Computed values

r²SCAN+U+rVV10 shifted to the HSE06 gap predicts that Cl4MnNa (space group No. 15) has a refractive index at long wavelengths of 1.90, an electronic permittivity of 3.60, a refractive index at 589 nm of 2.03, a birefringence at long wavelengths of 0.144, a birefringence at 589 nm of 0.186 and an onset of direct absorption at 1 per μm of 2.59 eV.

r²SCAN+U shifted to the HSE06 gap predicts that chromic arsenate (space group No. 65) has a refractive index at long wavelengths of 2.10, an electronic permittivity of 4.43, a refractive index at 589 nm of 2.15, a birefringence at long wavelengths of 0.159, a birefringence at 589 nm of 0.166 and a Abbe number of 31.

r²SCAN shifted to the HSE06 gap predicts that MgCN2 (space group Pnma) has a refractive index at long wavelengths of 1.89, an electronic permittivity of 3.59, a refractive index at 589 nm of 1.93, a birefringence at long wavelengths of 0.526, a birefringence at 589 nm of 0.565 and a Abbe number of 39.

r²SCAN+rVV10 shifted to the HSE06 gap gives As4In2Sr3 (space group No. 15) a refractive index at long wavelengths of 3.06, an electronic permittivity of 9.38, a refractive index at 589 nm of 3.72, a birefringence at long wavelengths of 0.182, a birefringence at 589 nm of 0.286 and an onset of direct absorption at 1 per μm of 1.44 eV.

r²SCAN shifted to the HSE06 gap + spin-orbit coupling gives AgBr4IPb2 (space group No. 12) a refractive index at long wavelengths of 2.53, an electronic permittivity of 6.39, a refractive index at 589 nm of 2.81, a birefringence at long wavelengths of 0.238, a birefringence at 589 nm of 0.342 and an onset of direct absorption at 1 per μm of 2.59 eV.

In experiments on NH4F (P63mc), the refractive index is 1.315 (solid, at 589 nm, hexagonal). r²SCAN+rVV10 shifted to the HSE06 gap gives NH4F (space group P63mc) a refractive index at long wavelengths of 1.32, an electronic permittivity of 1.74, a refractive index at 589 nm of 1.32, a birefringence at long wavelengths of 0.000, a birefringence at 589 nm of 0.000 and a Abbe number of 91.

r²SCAN+U shifted to the HSE06 gap predicts that MoNa3O6Sr2 (space group No. 12) has a refractive index at long wavelengths of 1.95, an electronic permittivity of 3.81, a refractive index at 589 nm of 2.01, a birefringence at long wavelengths of 0.085, a birefringence at 589 nm of 0.070 and an onset of direct absorption at 1 per μm of 3.28 eV.

r²SCAN+rVV10 shifted to the HSE06 gap gives C6H6CeNO8S (space group No. 2) a refractive index at long wavelengths of 1.72, an electronic permittivity of 2.96, a refractive index at 589 nm of 1.76, a birefringence at long wavelengths of 0.294, a birefringence at 589 nm of 0.342 and a Abbe number of 19.

r²SCAN shifted to the HSE06 gap + spin-orbit coupling predicts that F6PbRb2Sr (space group No. 225) has a refractive index at long wavelengths of 1.52, an electronic permittivity of 2.31, a refractive index at 589 nm of 1.54, a Abbe number of 41, an onset of direct absorption at 1 per μm of 5.56 eV and a calculated onset above band gap of 0.01 eV.

r²SCAN+rVV10 shifted to the HSE06 gap gives Br2Ca2O2Zn (space group No. 139) a refractive index at long wavelengths of 1.90, an electronic permittivity of 3.62, a refractive index at 589 nm of 1.94, a birefringence at long wavelengths of 0.020, a birefringence at 589 nm of 0.023 and a Abbe number of 39.

r²SCAN shifted to the HSE06 gap predicts that CuLuS3Sr (space group No. 63) has a refractive index at long wavelengths of 2.42, an electronic permittivity of 5.87, a refractive index at 589 nm of 2.55, a birefringence at long wavelengths of 0.074, a birefringence at 589 nm of 0.085 and an onset of direct absorption at 1 per μm of 3.02 eV.

r²SCAN+rVV10 shifted to the HSE06 gap gives BiCl8TlZn2 (space group No. 148) a refractive index at long wavelengths of 1.97, an electronic permittivity of 3.88, a refractive index at 589 nm of 2.03, a birefringence at long wavelengths of 0.010, a birefringence at 589 nm of 0.011 and a Abbe number of 23.